Computed values

## Fe2Ni2PdPt2 (space group C2/m)
r²SCAN results
E$_{form}$: -0.2 eV/atom

## Cu0.875Ag0.125GaSe2 (space group I-42d), random alloy
r²SCAN results
E$_{form}$: -0.6 eV/atom

## Li$_5$AgSb$_2$ (lithium silver antimonide) (space group P$\bar{4}$m2)
r²SCAN results
E$_{form}$: -0.6 eV/atom

## NbAu$_2$ intermetallic (space group P6/mmm)
revTPSS results
E$_{form}$: -0.2 eV/atom

## apatite Ca$_5$FO$_{12}$P$_3$
r²SCAN results
E$_{form}$: -3.3 eV/atom
observed: formation enthalpy -13744 kJ/mol for Ca10(PO4)6F2 (apatite, 298.15 K)

## B$_2$O$_6$Ra$_2$Yb (space group C2/m)
r²SCAN results
E$_{form}$: -3.0 eV/atom

## B$_{20}$LiN$_{20}$ (space group P$\bar{1}$)
r²SCAN+D4 results
E$_{form}$: -1.3 eV/atom

## CrB-type BNb (space group Cmcm)
optB88-vdW results
E$_{form}$: -0.8 eV/atom

## Zn$_3$GaAl intermetallic (space group C2/m)
r²SCAN results
E$_{form}$: 0.1 eV/atom

## LuMn$_6$AlGe$_5$ (lutetium manganese aluminum germanide) (space group P$\bar{6}$m2)
r²SCAN results
E$_{form}$: -0.3 eV/atom

## ScTiPd6 (space group P4/mmm)
PET-OMat-S (machine-learned potential) results
E$_{form}$: -0.8 eV/atom

## Ba$_8$Ag$_2$Si (barium silver silicide) (space group Cm)
r²SCAN results
E$_{form}$: -0.1 eV/atom